DFT results

KNaH2S2 in Pm
functional: PET-OMat-S (machine-learned potential)
conventional cell volume: 129.8 Å³
number of atoms in the cell: 6

nickel monoaluminide in R-3m
functional: GGA-PBE
conventional cell volume (hexagonal axes, Z = 3): 75.76 Å³
volume per atom: 12.63 Å³

HfZrAl in P63/mmc
functional: r²SCAN
conventional cell volume: 120.9 Å³
number of atoms in the cell: 6
volume per atom: 20.15 Å³

ZrO2 in C2/m
functional: optB88-vdW
conventional cell volume (Z = 8): 362.2 Å³

TiMnSe4 in C2/m
functional: r2SCAN+rVV10
conventional cell volume: 259.5 Å³
number of formula units Z: 2
volume per atom: 21.63 Å³

Au4O3 in I41/amd
functional: r²SCAN
conventional cell volume (28 atoms): 461.4 Å³
volume per atom: 16.48 Å³

CsCuGeTe3 in C2221
functional: r2SCAN+rVV10
conventional cell volume: 821.0 Å³
number of formula units Z: 4
volume per atom: 34.21 Å³

TiMn6Al5 in Immm
functional: r²SCAN
conventional cell volume (24 atoms): 341.8 Å³

CsRbO2Cl in Cm
functional: r2SCAN+D3(BJ)
conventional cell volume: 287.6 Å³
number of atoms in the cell: 10
volume per atom: 28.76 Å³

Zr2NbC2N in I4/mmm
functional: GGA-PBEsol
conventional cell volume: 142.9 Å³
number of formula units Z: 2

LiCu3S in P4/nmm
functional: GGA-PBEsol
conventional cell volume (10 atoms): 125.4 Å³
volume per atom: 12.54 Å³

titanium monoxide in P-62m
functional: PET-OMat-S (machine-learned potential)
conventional cell volume (6 atoms): 63.00 Å³

PbSb2O6-type calcium metaantimonate
functional: HSE
conventional cell volume: 120.6 Å³
number of formula units Z: 1

K3GaS3 in P21/c
functional: GGA-PBE
conventional cell volume: 811.9 Å³
number of formula units Z: 4

RbK2AgO in P4/mmm
functional: r2SCAN+rVV10
conventional cell volume (5 atoms): 152.8 Å³
volume per atom: 30.56 Å³

SiSn in P63mc
functional: r²SCAN
conventional cell volume: 217.6 Å³
number of formula units Z: 4

VMo8 in I4/mmm
functional: PET-OMat-S (machine-learned potential)
conventional cell volume: 279.3 Å³
number of formula units Z: 2

Sr2AgCrO4 in P4/mmm
functional: GGA-PBE
remark: not the ground state
conventional cell volume: 119.5 Å³
number of atoms in the cell: 8

HfTiRhAg3 in P4mm
functional: BLYP
conventional cell volume: 110.5 Å³
number of atoms in the cell: 6

La3AlSn in C2/m
functional: r²SCAN
conventional cell volume (Z = 4): 661.0 Å³
volume per atom: 33.05 Å³

In2As3Sc3N8 in Pm
functional: SevenNet-l3i5 (machine-learned potential)
conventional cell volume: 245.9 Å³
number of formula units Z: 1
volume per atom: 15.37 Å³

CoNi2Sn2S2 in C2/m
functional: GGA-PBE
conventional cell volume (14 atoms): 237.0 Å³

SrScAgTe3 in C2/m
functional: GGA-PBEsol
conventional cell volume (24 atoms): 690.5 Å³

LaEuPd6 in P4/mmm
functional: r²SCAN
conventional cell volume (8 atoms): 145.8 Å³